DFT results

tetragonal GeHfPd₅ (space group P4/mmm, tetragonal) / r2SCAN meta-GGA / resistivity times mean free path along worst axis: 41.9 ×10⁻¹⁶ Ω m²
monoclinic InPd₈Si₂ (space group C2/m, monoclinic) / r2SCAN meta-GGA / resistivity times mean free path along worst axis: 15.7 ×10⁻¹⁶ Ω m²
TiBiSb (space group Fmmm) / r2SCAN meta-GGA / resistivity times mean free path along worst axis: 56.8 ×10⁻¹⁶ Ω m²
PdAg6Au12 (space group R-3) / r2SCAN meta-GGA / resistivity times mean free path along worst axis: 11.6 ×10⁻¹⁶ Ω m²
orthorhombic C₂MnY (space group Amm2, orthorhombic) / r2SCAN meta-GGA / resistivity times mean free path along worst axis: 33.8 ×10⁻¹⁶ Ω m² / spin polarisation of current: -7 %
Ba3SiBr2 (space group Immm) / r²SCAN+rVV10 / resistivity times mean free path along worst axis: 729 ×10⁻¹⁶ Ω m²
tetragonal FeMnSi₂Y₂ (space group P4̄m2, tetragonal) / r2SCAN meta-GGA / resistivity times mean free path along worst axis: 33.9 ×10⁻¹⁶ Ω m²
orthorhombic CuIrSc₃ (space group Cmcm, orthorhombic) / r2SCAN meta-GGA / resistivity times mean free path along worst axis: 19.6 ×10⁻¹⁶ Ω m²
trigonal BaIn₂SrZn₂ (space group P3̄m1, trigonal) / r2SCAN meta-GGA / resistivity times mean free path along worst axis: 29.5 ×10⁻¹⁶ Ω m²
tetragonal PdPtSe₂ (space group P4̄m2, tetragonal) / r2SCAN meta-GGA / resistivity times mean free path along worst axis: 184 ×10⁻¹⁶ Ω m²
tetragonal RhSi₃Sm (space group I4mm, tetragonal) / r2SCAN meta-GGA / resistivity times mean free path along worst axis: 19.9 ×10⁻¹⁶ Ω m²
tetragonal Ni₃RhSc₂Si₄ (space group P4̄m2, tetragonal) / r2SCAN meta-GGA / resistivity times mean free path along worst axis: 17.1 ×10⁻¹⁶ Ω m²